First-principles data

| formula | space group | system | method | single-axis r.m.s. atomic displacement √⟨u²⟩ of Cu at T = 0 K (r2SCAN with Hubbard U) [Å] | single-axis r.m.s. atomic displacement √⟨u²⟩ of Cu at T = 298 K (r2SCAN with Hubbard U) [Å] |
|---|---|---|---|---|---|
| Cu3MgAs4O14 | P1 | element: Cu | harmonic phonons (r2SCAN+U, with PBEsol+U's Born charges) | 0.0441 | 0.096 |